Al3RhO6 (R-3, #148)
functional: r2SCAN+rVV10
conventional cell volume (hexagonal axes): 539.4 Å³
number of formula units Z: 6